First-principles data

CdI2-type NiO2, +3% uniaxial strain along [0001], other dimensions held; PBEsol+DMFT; calculated band-gap energy: 1.20 eV
Ca3TaN3 [Cmcm], at 300 K; r2SCAN meta-GGA; third- to second-order force ratio F3/F2 in percent at classical thermal displacements: 16; percentage contribution of four-phonon processes to the scattering of heat-carrying phonons: 9; coherences' conductivity κC as a percentage of total lattice thermal conductivity: 4
Y4C2SbS [P-6m2]; r2SCAN meta-GGA; mean Bader atomic volume of yttrium: 14.9 Å^3; mean Bader atomic volume of carbon: 21.0 Å^3; mean Bader atomic volume of antimony: 36.9 Å^3; mean Bader atomic volume of sulfur: 26.9 Å^3
Rb3HTe [Pm-3m]; r2SCAN+rVV10; bulk modulus K: 16 GPa